Computed values

Within DFT (r2SCAN), rhombohedral Au<sub>2</sub>Ti<sub>3</sub>V<sub>3</sub> [R32, No. 155] is found to have a size of the spin moment per vanadium atom with spin-orbit interaction included of 1.47 μB.